MgS2 (space group R-3m) was studied in revPBE+D3(BJ), where its conventional cell volume (hexagonal axes) equals 180.4 Å³ and its number of formula units Z equals 3.
Within DFT (r2SCAN), TiFeCo4Sn2 (space group P4/mmm) is found to have a volume of the unit cell (8 atoms) of 108.6 Å³ and a volume per atom of 13.58 Å³.
ZrTiTa2Sn2Te12 (space group P1) was studied in rVV10, where its cell volume V (18 atoms) equals 561.1 Å³ and its volume per atom equals 31.17 Å³.
Sc3AgIn2 (space group P4/mmm) was studied in N12, where its volume of the conventional unit cell (6 atoms) equals 126.4 Å³ and its volume per atom equals 21.07 Å³.
Mo3Se2S2Te2 (space group Cm) was studied in DFT (LDA), where its cell volume V (18 atoms) equals 366.7 Å³.
Within DFT (r2SCAN), BaScO3 (space group Pm-3m) is found to have a volume of the conventional unit cell of 72.90 Å³ and a number of formula units Z of 1.
Within DFT (r2SCAN), MnSn2 (space group I4/mcm) is found to have a conventional cell volume of 252.8 Å³, a number of atoms in the cell of 12 and a volume per atom of 21.07 Å³.
Within PET-OMAD-S (machine-learned potential), BaAg2Te2 (space group I4/mmm) is found to have a volume of the unit cell of 279.8 Å³ and a number of atoms in the cell of 10.